Compound & Symmetry & Method & Result \\
\hline
Sc$_2$CrNpO$_8$ & Cmmm & r²SCAN shifted to the HSE06 gap & refractive index n$_a$ at 589 nm 2.60; refractive index at 589 nm for light polarized along b 2.15; refractive index along the c axis at 589 nm 2.47 \\
YMgCuP$_2$ & P3m1 & r²SCAN shifted to the HSE06 gap & refractive index perpendicular to the c axis at 589 nm 4.45; refractive index along the c axis at 589 nm 4.72 \\